Calculations on hexagonal GdRh3B2 [P6/mmm] with r2SCAN yield a cell volume of 78.90 Å³, a number of formula units Z of 1 and a volume per atom of 13.15 Å³. Calculations on tetragonal Sc4AgZn5 [P4/mmm] with r2SCAN yield a cell volume (Z = 1) of 178.2 Å³. Calculations on orthorhombic tin monoxide [Pmn2_1] with optB88-vdW yield a cell volume (4 atoms) of 81.29 Å³. With r2SCAN, we obtain for rhombohedral IrCo2Ni2Si10 [R3m] a cell volume V (hexagonal axes) of 592.8 Å³ and a number of formula units Z of 3.